DFT results

## Ti3Rh2Pt (P4/mmm)
SOGGA11 results
conventional cell volume: 92.12 Å³
number of atoms in the cell: 6

## K2LiNiCl6 (R-3m)
r²SCAN+U results
volume of the conventional unit cell (hexagonal axes): 1404 Å³
number of atoms in the cell: 60
volume per atom: 23.40 Å³

## BaCdBiH (P3m1)
LAK results
volume of the unit cell (4 atoms): 117.7 Å³
volume per atom: 29.42 Å³

## In2ZrSe3 (P2_1/m)
r²SCAN results
unit cell volume (Z = 2): 342.1 Å³

## Li2Cu4AlSi (P4/mmm)
r²SCAN results
cell volume: 95.84 Å³
number of formula units Z: 1

## Ca2Cu4SeS3 (Cm)
HSE06 results
cell volume: 361.7 Å³
number of atoms in the cell: 20

## NbRuN (P4/nmm)
MACE-MPA-0 (machine-learned potential) results
conventional cell volume (6 atoms): 72.93 Å³
volume per atom: 12.16 Å³

## K3P (P6_3/mmc)
LDA results
volume of the conventional unit cell (8 atoms): 253.6 Å³

## Hg3Se2Te (P3m1)
Stillinger-Weber (force field) results
unit cell volume: 179.5 Å³
number of atoms in the cell: 6

## SrO2 (I4/mmm)
SCAN results
unit-cell volume (6 atoms): 82.62 Å³
volume per atom: 13.77 Å³

## Ta2WC2Si (I4mm)
HSE06 results
cell volume: 159.6 Å³
number of atoms in the cell: 12

## Ti2Ru5Al3 (P2/m)
PBEsol results
unit-cell volume: 135.6 Å³
number of atoms in the cell: 10

## CuAu3I4 (P-43m)
PET-OMAD-S+D3(BJ) (machine-learned potential) results
unit cell volume (Z = 1): 237.3 Å³

## BaGe2 (Cmcm)
r²SCAN results
cell volume (12 atoms): 347.5 Å³

## Ba2Mg10Ge7 (I4/mmm)
r²SCAN results
unit cell volume: 878.6 Å³
number of atoms in the cell: 38
volume per atom: 23.12 Å³

## Hf2SnSiO8 (I-4m2)
r²SCAN results
volume of the unit cell: 284.4 Å³
number of formula units Z: 2